{"compound": "BaAg4As2", "space_group": "P42/mnm", "system": "S substituting for As, 1 in 8", "method": "r²SCAN", "substitution energy E_sub [eV]": -0.78}